Computed values

At the r2SCAN+rVV10 with HSE06 band edges level, Fm-3m LaTe(100) on Pc Ag2ZnSiS4(010) (remark: this method failed a lab check: a barrier's change between two metals on one substrate) shows a Φ_Bn of 0.43 eV and a Φ_Bp of 2.55 eV.
According to r2SCAN shifted to the HSE06 gap, Ba2V4Te3O18 (space group C2/c) has a refractive index approximately perpendicular to (001) at a wavelength of 589 nm of 2.07, a n_b(589 nm) of 2.09 and a n (λ = 589 nm, E at 8° to a) of 2.19.
At the r2SCAN+rVV10 level, Tl6MgBr8 (space group Fm-3m) shows a n(Tl 6s) per atom summed over filled states of 2.0, a centroid of the occupied Tl 6s PDOS (E_VBM = 0) of -3.70 eV, a n(Tl 6p) per atom summed over filled states of 0.8, a n(Br 4p) per atom summed over filled states of 5.5 and a centroid of the occupied Br 4p PDOS (E_VBM = 0) of -1.93 eV.
According to r2SCAN meta-GGA, SiB12C2 (space group Cm) has a calculated E_g of 1.29 eV.
At the r2SCAN meta-GGA level, Sc2Rh5CuSi2 (space group P4/mbm) shows a Re(ε) at 633 nm of -3.6 and an imaginary part of the dielectric function at 633 nm of 24.
According to r2SCAN meta-GGA, Hf4C2Bi (space group R-3m) has a R(450 nm) of 33 %, a R(550 nm) of 48 %, a R(633 nm) of 55 % and a R(650 nm) of 58 %.
At the r2SCAN+rVV10 level, a film of bcc Mo (110) on tetragonal CuGaSe2 (101) shows a shortest distance across the interface of 2.55 Å and an interface dipole of -0.404 eV.
At the HSE06 hybrid DFT level, KNaLi2S2 (space group P4mm) shows a calculated E_g of 3.69 eV.
At the r2SCAN+rVV10 level, K4Ce3BiSe8 (space group R-3m) shows a magnetisation μ_0M of 0.024 T.
At the r2SCAN meta-GGA level, ScPt6Ga (space group P4/mmm) shows a rigidity modulus of 82.4 GPa, a Young modulus of 221 GPa, a negative ratio of transverse to axial strain of 0.34, a density of 17.4 g cm⁻³, a hydrostatic bulk modulus of 229 GPa and a universal elastic anisotropy (A_U) of 0.28.
At the r2SCAN+U shifted to the HSE06 gap level, Ba2CoF6 (space group C2/m) shows an E_onset (direct absorption, α = 1/μm) of 7.10 eV, a calculated absorption onset relative to the band gap of 2.10 eV, an E_onset (direct absorption, α = 10/μm) of 8.34 eV, an α_direct at λ = 589 nm of 0.00 per μm and a theoretical maximum power conversion efficiency of a 0.5 μm thick solar cell from direct absorption of 0.0 %.
At the r2SCAN+U+rVV10 level, Mo2NCl8 (space group P2/c) shows a rigidity modulus of 7.9 GPa, a Young modulus of 19.2 GPa, a negative ratio of transverse to axial strain of 0.22, a density of 2.97 g cm⁻³, a hydrostatic bulk modulus of 11.4 GPa and a universal elastic anisotropy (A_U) of 0.41.
At the r2SCAN meta-GGA level, Ag3(AsF6)Cl2 (space group C2/m) shows a hole effective mass along [010] of 1.2 m₀, a hole mass 24° off the ab-plane normal of 1.4 m₀ and a hole mass 5° off [10−1] of 3.1 m₀.
According to r2SCAN meta-GGA, LaPdAl2 (space group Cmcm) has a V_zz at the La nucleus of 4.90 ×10²¹ V/m², a η of the EFG at La of 0.17, an absolute value of the nuclear quadrupole coupling constant of lanthanum of 24.4 MHz, a La NQR frequency ν_NQR (highest line) of 5.22 MHz, a V_zz at the Pd nucleus of 1.92 ×10²¹ V/m² and a η of the EFG at Pd of 0.19.
At the r2SCAN meta-GGA level, 2H-CuInO2 (600 K) shows a κ_L along a in a single 100 nm grain of 6.3 W m⁻¹ K⁻¹, a κ_L ∥ b (within one 100 nm grain) of 6.3 W m⁻¹ K⁻¹ and an intragranular κ_lat along the c axis (grain size 100 nm) of 10 W m⁻¹ K⁻¹.
At the r2SCAN meta-GGA level, bixbyite Ho2O3 shows a mean Bader charge on holmium atoms of 2.17 e and a mean Bader charge on oxygen atoms of -1.44 e.
According to SCAN, a neutral carbon-on-germanium antisite (site 1 of 2) in SnSi4C3Ge2 (space group P3m1) (30-atom cell, μ_i = μ_i(pure element)) (remark: doubtful: it includes the strain energy of another functional's geometry) has an energy of formation of -1.16 eV.
At the HSE06 hybrid DFT level, the Pd2Ag2Al (110) surface (space group I4/mmm) (film thickness 4.1 Å) shows a calculated E_g of 0.00 eV.
According to r2SCAN meta-GGA, Sc3As2Se (space group Immm) has a mean atomic volume of 20.5 Å3/atom.
According to r2SCAN meta-GGA, the Ru6ZnSi5 (100) surface (space group Immm) (outermost layer Ru6ZnSi5, subsurface Ru6ZnSi5) has a WF of 4.83 eV.
At the r2SCAN meta-GGA level, Sr2HfTiO6 (space group P4/mmm) shows a strong optical absorption onset E_onset at 10 μm⁻¹ of 3.605 eV, an optical reflectance for 589 nm light of 15.24 %, an index of refraction n for 589 nm light of 2.281, a 589 nm extinction coefficient of 0.000, an index of refraction n for 193 nm light of 2.186 and a 193 nm extinction coefficient of 0.479.
According to r2SCAN meta-GGA, VPt4 (space group I4/m) has an E_form of -0.39 eV per atom.
At the r2SCAN+U level, BaV8O16 (space group P-1) shows an electron effective mass of 8.40 m₀.
At the OFR2 level, MnAl (space group P4/mmm) ([110] axis strained uniaxially by +1.5%) (remark: doubtful: the cell isn't fully relaxed) shows a net magnetization of 1.20 μB per atom.
According to r2SCAN+U, RbIn2MoF8 (space group C2/m) has a convex hull distance ΔE_hull of 97 meV atom⁻¹ and a density of 4.54 g cm⁻³.
At the r2SCAN+rVV10 level, K3Pb2PaS6 (space group C2/m) (at 300 K) shows a κ_ph ∥ a of 1.5 W m⁻¹ K⁻¹, a κ_lat (b axis) of 1.4 W m⁻¹ K⁻¹ and a phonon thermal conductivity parallel to c of 1.0 W m⁻¹ K⁻¹.
At the HSE06 hybrid DFT level, Zr6MoWN12 (space group Cm) ([010] axis strained uniaxially by +0.5%) shows a calculated direct band gap of 2.815 eV.
At the HSE06 hybrid DFT level, Mg on In's site next to N on O's site in bixbyite In2O3 (space group Ia-3) (remark: the host may rearrange around Mg_In–N_O(+4); shallow levels aren't counted) shows a maximum stable charge of 4 e.
According to r2SCAN meta-GGA, NbON (space group C2/m) has an electron effective mass m_n* (density of states) of 1.7 m₀, a CB effective density of states at 300 K of 5.7e+19 cm⁻³, an energy of the next conduction band above the lowest one of 0.43 eV, a hole eff. mass of 2.9 m₀, a hole DOS effective mass of 7.5 m₀ and a N_v at 300 K of 5.2e+20 cm⁻³.
According to r2SCAN meta-GGA, Y3Mg4Cu2 (space group C2/m) has a free-carrier plasma frequency of 3.33 eV, an rms electron group velocity at E_F of 4.06 ×10⁵ m/s, a product of resistivity and mean free path of 19.8 ×10⁻¹⁶ Ω m², a ħω_p,min of 2.89 eV, a largest principal value of ω_p of 3.85 eV and a ρ_0λ along the best axis of 14.9 ×10⁻¹⁶ Ω m².
According to r2SCAN meta-GGA, Y2CuAu3Ge4 (space group P-4m2) has a mean atomic volume of 19.2 Å3/atom.
At the r2SCAN meta-GGA level, orthorhombic KBF4 shows a max. polar LO freq. of 1180 cm⁻¹.